Computed values

Within MACE-MPA-0 (machine-learned potential), ScNi2Pt3 (space group Cmmm) is found to have a unit cell volume of 190.2 Å³ and a number of atoms in the cell of 12.

Within SG4, Mg2ScIn3 (space group Cmmm) is found to have a cell volume V of 260.1 Å³ and a number of atoms in the cell of 12.

Within r2SCAN meta-GGA, CoHfPt6 (space group P4/mmm) is found to have a unit cell volume of 122.8 Å³ and a number of atoms in the cell of 8.

LaGeS (space group P4/nmm) was studied in rev-vdW-DF2, where its unit cell volume equals 147.0 Å³, its number of atoms in the cell equals 6 and its volume per atom equals 24.49 Å³.

Within GGA-PBE, F2HNa (space group Fdd2) is found to have a cell volume V (64 atoms) of 940.8 Å³ and a volume per atom of 14.70 Å³.

Within r2SCAN meta-GGA, F7Hg2Lu (space group Fd-3m) is found to have a cell volume V (Z = 8) of 1093 Å³.

I2NaO8Rb (space group R3m) was studied in PBE+D3(BJ), where its unit cell volume (hexagonal axes) equals 1053 Å³ and its number of formula units Z equals 3.

C5H8Te3 (space group C2/c) was studied in r2SCAN+rVV10, where its cell volume V equals 957.8 Å³ and its number of formula units Z equals 4.

Within PET-OMat-S+D3(BJ) (machine-learned potential), HISTi (space group R3m) is found to have a unit cell volume (hexagonal axes, Z = 3) of 199.5 Å³.

TaMo7F48 (space group Immm) was studied in HSE06+D3, where its cell volume V equals 2053 Å³ and its number of formula units Z equals 2.

Within r2SCAN meta-GGA, AlCuNiZr (space group F-43m) is found to have a volume of the conventional unit cell of 231.4 Å³ and a number of atoms in the cell of 16.

Within DFT-LDA, Cd4Al (space group Immm) is found to have a conventional cell volume of 192.9 Å³, a number of atoms in the cell of 10 and a volume per atom of 19.29 Å³.

Within GGA-PBEsol, BaClPSn (space group R3m) is found to have a volume of the unit cell (hexagonal axes, 12 atoms) of 369.6 Å³.

LaSe4Y3 (space group Pm-3m) was studied in PET-OMat-S (machine-learned potential), where its cell volume equals 201.7 Å³ and its number of formula units Z equals 1.

Be3CdS2Te2 (space group Cmm2) was studied in GGA-PBEsol, where its cell volume equals 328.1 Å³ and its number of atoms in the cell equals 16.

CCa2Ni6Sn (space group R-3m) was studied in GGA-PBEsol, where its volume of the unit cell (hexagonal axes) equals 441.8 Å³ and its number of atoms in the cell equals 30.